GaZn3Pt4 (Fmmm)
functional: optPBE-vdW
calculated band gap: 0.0 eV

MnPd6As (P4/mmm)
functional: r²SCAN
states at the Fermi level per eV per atom of its element (Mn 3d): 0.13
states at the Fermi level per eV per atom of its element (Pd 4d): 0.60
states at the Fermi level per eV per atom of its element (As 4s): 0.017
states at the Fermi level per eV per atom of its element (As 4p): 0.28

Al(SH)S (Pm)
functional: HSE06
calculated least direct gap: 4.85 eV
calculated band gap with spin-orbit coupling: 4.63 eV

Al6RhIr5 (Cmmm), (010) surface plane, 6.3 Å thick
functional: r²SCAN+SOC
remark: doubtful
density of states within about 0.2 eV of the Fermi level: 0.382 states/eV per atom

La4CNF2 (P2/m)
functional: r²SCAN
plasma frequency: 3.93 eV
rms Fermi velocity: 5.55 ×10⁵ m/s
resistivity times mean free path: 18.7 ×10⁻¹⁶ Ω m²
lowest plasma frequency: 2.97 eV
highest plasma frequency: 4.38 eV
resistivity times mean free path along best axis: 15.5 ×10⁻¹⁶ Ω m²

AuKC2 (P42/mmc)
functional: G0W0+BSE
binding energy of the lowest direct exciton: 0.725 eV
energy of the lowest bright exciton: 3.067 eV
refractive index at 589 nm with excitons: 2.273

RbBiS2 (R3m)
functional: r²SCAN+rVV10 shifted to the HSE06 gap
calculated onset above band gap: 0.67 eV
onset of direct absorption at 10 per μm: 2.96 eV
direct absorption at 589 nm: 0.00 per μm
efficiency of an ideal solar cell 0.5 μm thick by direct absorption: 8.2 %

La4AsPTe2 (Pmm2)
functional: PBEsol
calculated band gap: 0.0 eV

VLa3O6 (Cmc21), at a temperature of 600 K
functional: r²SCAN+U
cubic forces at classical thermal displacements percent of harmonic: 23
four phonon percent of heat carrying phonons scattering: 13
tunnelling percent of conductivity: 36

PbCrPuO6 (P-31c)
functional: r²SCAN shifted to the HSE06 gap
refractive index at long wavelengths: 2.69
electronic permittivity: 7.23
refractive index at 589 nm: 2.86
birefringence at long wavelengths: 0.380
birefringence at 589 nm: 0.571
onset of direct absorption at 1 per μm: 1.79 eV

Sr2NBr(10-14) on CaPtO3(010)
functional: r²SCAN+rVV10 with HSE06 band edges
valence offset (film less substrate): -0.757 eV
conduction offset (film less substrate): -0.987 eV

HfSrTeO6 (P312)
functional: mBJ
mean electron effective mass: 0.80 m_e

AuPr2P2O (C2/m)
functional: r²SCAN
electrons per atom (filled shells, Pr 5d): 1.7
band centre from the Fermi level (filled shells, Pr 5d): -3.90 eV
electrons per atom (filled shells, Au 5d): 9.5
band centre from the Fermi level (filled shells, Au 5d): -5.65 eV
electrons per atom (filled shells, P 3p): 3.8
band centre from the Fermi level (filled shells, P 3p): -3.49 eV

ZnCdSSe (Pm)
functional: HSE06
lattice constant a: 7.067 Å
lattice constant b: 4.081 Å
lattice constant c: 13.47 Å

Remeika phase Sn13Rh4Ca3
functional: r²SCAN
nearest neighbours (Rh–Sn): 2.67 Å
nearest neighbours (Sn–Sn): 3.00 Å
nearest neighbours (Ca–Sn): 3.42 Å

CsHg2S2Cl (Pmmn)
functional: r²SCAN+rVV10
energy above hull: 108 meV/atom
cohesive energy: 2.45 eV/atom
density: 5.69 g/cm³
formation energy with spin-orbit coupling: -0.840 eV/atom

AuP (Imma), at a temperature of 300 K
functional: r²SCAN
median speed (heat carriers along the best direction): 1.7 km/s
median lifetime (heat carriers along the best direction): 46 ps

RhNb5 (Cmmm)
functional: r²SCAN
mean Bader basin volume (Nb): 16.6 Å³
mean Bader basin volume (Rh): 20.1 Å³

TaPo2Te3 (Cmcm), (021) surface plane
functional: r²SCAN+rVV10
remark: perhaps lowered by a distortion
surface energy: 0.2 J/m2

AlRuNiFe (F-43m)
functional: r²SCAN with spin–orbit coupling
orbital moments (spins along a, Fe): 0.047 μB
orbital moments (spins along a, Ni): 0.034 μB
orbital moments (spins along a, Ru): 0.010 μB

SnAlCuSe4 (I-4)
functional: r²SCANh
remark: without LO-TO splitting
highest zone-center phonon frequency: 364 cm-1

IrLa2Sr (R3m)
functional: r²SCAN
electrons per atom (filled shells, La 5d): 2.1
band centre from the Fermi level (filled shells, La 5d): -2.07 eV
electrons per atom (filled shells, La 4f): 0.2
band centre from the Fermi level (filled shells, La 4f): -2.39 eV
electrons per atom (filled shells, Ir 5d): 8.0
band centre from the Fermi level (filled shells, Ir 5d): -2.80 eV

Ga4ZnLa5 (P4/mmm)
functional: r²SCAN
unscreened plasma energy of free electrons: 3.29 eV
least unscreened plasma energy over polarisations: 2.98 eV
lowest plasmon: 12.42 eV
plasmonic quality −ε1/ε2 at 633 nm: 0.11
sunlight absorbed by an opaque piece: 38 %
daylight through a 10 nm film: 18 %

Ba6As2PN (P21/c)
functional: r²SCAN+rVV10
energy above hull: 54 meV/atom
cohesive energy: 3.92 eV/atom
density: 4.84 g/cm³

Sn33.33O66.67 glass, Br_O, average over sites
functional: HSE06
remark: this method failed its lab check; a learned potential made the glass; only 3 of 6 sites gave a value; often metastable; the carrier often lies away from the defect
transition level above valence band (+1/-1): 2.86 eV
transition level below conduction band (+1/-1): -0.57 eV

CuGeSiP3 (Cm), (010) surface plane, 7.5 Å thick
functional: BEEF-vdW
remark: doubtful: it includes the strain energy of another functional's geometry
surface energy: 0.8 J/m2

Au2HgO4 (I41/a)
functional: r²SCAN shifted to the HSE06 gap
refractive index at long wavelengths: 2.64
electronic permittivity: 6.98
refractive index at 589 nm: 2.82
birefringence at long wavelengths: 0.168
birefringence at 589 nm: 0.185
onset of direct absorption at 1 per μm: 2.69 eV

Ta12O29 (C2/m), (100) surface, ending in half a plane of O over Ta, O (out of TaO), half a plane of O, Ta (out of TaO), O, O, half a plane of O and Ta
functional: r²SCAN
tensile surface stress averaged over directions: 6.3 N/m

tetragonal NaBH4 (P42/nmc)
functional: r²SCAN
energy above hull: 0.0 meV/atom
cohesive energy: 3.15 eV/atom
density: 1.17 g/cm³
lab value: NaBH4 (Fm-3m): density 1074 kg/m³, or 1.074 g/cm³ (298 K)

SnMgLa2O6 (P21/c), n-type conduction
functional: r²SCAN with spin–orbit coupling
highest power factor over relaxation time (300 K): 3.2 ×10¹⁰ W/(m K² s)
highest power factor over relaxation time (600 K): 7.9 ×10¹⁰ W/(m K² s)
highest power factor over relaxation time (900 K): 11 ×10¹⁰ W/(m K² s)

monoclinic ZrO2, F_O-Ga_Zr
functional: r²SCAN
binding energy (positive if they attract) (F_O(+1) + Ga_Zr(0) → F_O–Ga_Zr(+1)): 0.27 eV
binding energy (positive if they attract) (F_O(+1) + Ga_Zr(-1) → F_O–Ga_Zr(0)): 0.52 eV

SnP2O7 (P63/m)
functional: G0W0 with spin-orbit coupling
calculated band gap: 8.0 eV